First-principles data

According to GGA-PBEsol, a (1 0 0)-oriented surface of Pd2CoFe (space group I4/mmm) (slab thickness = 3.7 Å) has a surface energy σ of 2.1 J/m2.
According to DFT-LDA, BaHgZn2 (space group R3m) has a density of states N(E) averaged over approximately E_F ± 0.2 eV of 0.751 states/eV per atom and an average v_F of 4.344 10⁵ m/s.
According to r²SCAN, ScCo3C (space group Pm-3m) has a number of electrons in occupied 3d states per Sc atom of 1.9, an occupied Sc 3d band centre relative to E_F of -2.53 eV, a number of electrons in occupied 3d states per Co atom of 7.7, an occupied Co 3d band centre relative to E_F of -2.33 eV, a number of electrons in occupied 2p states per C atom of 3.6 and an occupied C 2p band centre relative to E_F of -5.45 eV.
According to r²SCAN, Bi4Pd4Zr3 (space group I-42m) has a net spin moment of 0.0 Bohr magnetons per atom.
According to DFT-LDA, BeMg3Te4 (space group I-42m) has a harmonic mean of the directional hole effective masses of 0.370 m₀.
At the r²SCAN level, InPdTh (space group P-62m) shows an average vibrational frequency of the thorium atoms of 83 cm-1, an average vibrational frequency of the palladium atoms of 105 cm-1 and an average vibrational frequency of the indium atoms of 120 cm-1.
At the r²SCAN level, Ti8C5 (space group R-3m) shows a bulk resistivity at room temperature of 43 μΩ·cm.
At the r2SCAN+U level, OsCuYb2O6 (space group C2/m) shows an absolute value of the spin moment μ_S at the Yb site (SOC included) of 0.48 μB, an absolute value of the spin moment μ_S at the Cu site (SOC included) of 0.55 μB and an absolute value of the spin moment μ_S at the Os site (SOC included) of 1.18 μB.
At the HSEsol level, ordered Zr0.25Ti0.75Si0.75Ge0.25 (space group Pm) (shear strain of +5.4% between the [100] and [010] directions) shows a density of states N(E) averaged over approximately E_F ± 0.2 eV of 0.260 states/eV per atom.
At the CHGNet 0.3.0 (machine-learned potential) level, B2Al5P7 (space group R3m) (at 6 GPa) (remark: doubtful: it relaxed to a cell whose proportions differ from the given one's by over 8%) shows a V/N of 17 Å^3/atom.
According to r²SCAN, CuNa2F4 (space group P2_1/c) has a gravimetric heat capacity at constant volume (298 K) of 0.825 J/g·K.
At the r2SCAN+rVV10 with HSE06 band edges level, the LaOCl(001)–Os(0001) interface shows an n-type Schottky barrier of 1.91 eV.
At the HSE level, electrons in LaNb7O12 (space group P21/c) shows a thermoelectric power at 900 K and a carrier density of 1e+18 cm⁻³ of -605 μV K⁻¹, a thermoelectric power at 900 K and a carrier density of 1e+19 cm⁻³ of -512 μV K⁻¹, a thermoelectric power at 900 K and a carrier density of 1e+20 cm⁻³ of -316 μV K⁻¹ and a thermoelectric power at 900 K and a carrier density of 1e+21 cm⁻³ of -122 μV K⁻¹.
According to r2SCAN+rVV10, ThAu2F8 (space group P-1) has a V/N of 15 Å^3/atom.
According to r²SCAN, scheelite-type ReKO4 (temp. 300 K) has a κ-weighted median phonon speed of 1.6 km s⁻¹ and a τ_median of heat-conducting phonons of 5.8 ps.
At the a dielectric-dependent hybrid + spin-orbit coupling level, the BaTiO3/KNbO3 heterojunction on Ba0.5Pb0.5Sn0.5Ti0.5O3(001) (remark: this method failed a lab check: barrier for electrons) shows a conduction-band edge of KNbO3 above that of BaTiO3 of -0.340 eV.
According to r²SCAN, Ta2Hf2O9 (space group P2/m) has a B_0 of 200 GPa.
At the r2SCAN+U level, K2UCl6 (space group P-1) shows an absolute value of the spin moment μ_S at the U site (SOC included) of 1.77 μB and a total spin magnetic moment with spin-orbit coupling of 1.90 μB per formula unit.
At the r²SCAN level, η-Ti3N2 (space group R-3m) shows a resistivity × MFP, worst axis of 24.1 ×10⁻¹⁶ Ω m².
At the r²SCAN level, La2Mn2Co15 (space group R-3m) shows a La 5d projected DOS at the Fermi level (states/eV per La atom) of 0.38, a La 4f projected DOS at the Fermi level (states/eV per La atom) of 0.060, a Mn 3d projected DOS at the Fermi level (states/eV per Mn atom) of 0.25 and a Co 3d projected DOS at the Fermi level (states/eV per Co atom) of 0.54.
According to r²SCAN, VNbTiO6 (space group P2_1) (remark: the magnetic order is undecided) has a net spin moment of 0.2 Bohr magnetons per atom.
At the PBEsol+DMFT level, NbLi3O4 (space group I-42m) shows a maximum dynamically screened moment of a d shell in the paramagnetic state of 0.000 μB and a max. instantaneous d moment of 1.405 μB.
At the r²SCAN level, a (1 1 0)-oriented surface of InZnLa2 (space group P4/mmm) (slab thickness = 8.0 Å) shows a surface energy σ of 0.8 J/m2.
According to r2SCAN + spin-orbit coupling, electrons in SrHfO3 (space group Pnma) has a peak relaxation-time-normalized power factor at 300 K with S at least 100 μV K⁻¹ in absolute value of 7.8 ×10¹⁰ W/(m K² s) and a peak relaxation-time-normalized power factor at 600 K with S at least 100 μV K⁻¹ in absolute value of 29 ×10¹⁰ W/(m K² s).
According to r²SCAN, ZnMg3Ba (space group P6_3/mmc) has a resistivity × MFP, worst axis of 19.3 ×10⁻¹⁶ Ω m².
At the r²SCAN level, Sr2CuSe2O6Cl2 (space group P2_1/c) shows a net spin moment of 0.0 Bohr magnetons per atom.
At the r²SCAN level, a (0 0 1)-oriented surface of Mn2CaP2 (space group I4/mmm) (terminated by half a plane of Ca, with P beneath) shows a direction-averaged surface stress (tensile positive) of -0.2 N/m.
At the r2SCAN+D4 level, Cd3Zn4Se7 (space group R3m) (-1% biaxial strain in the (0001) plane) shows a total energy per atom referenced to zero strain of 1.644 meV atom⁻¹ and a half-trace of the in-plane stress tensor (compression negative) of -1.069 GPa.
At the GGA-PBEsol level, v_Si^{0} in Pt3CaSi (space group I4mm) (25-atom supercell, referenced to the pure elements) shows a defect formation enthalpy ΔH_f of 3.8 eV.
According to r2SCAN+rVV10 with HSE06 band edges, cubic CdTe(110) on top of orthorhombic Sb2S3(100) has a valence-band edge of CdTe above that of Sb2S3 of 0.582 eV and a conduction-band edge of CdTe above that of Sb2S3 of 0.0882 eV.
At the r²SCAN level, Zr7Sc (space group Immm) shows a V/N of 24 Å^3/atom.
According to r2SCAN+rVV10, V2CrSe2S4 (space group Pc) has a ΔE_f of -0.9 eV/atom.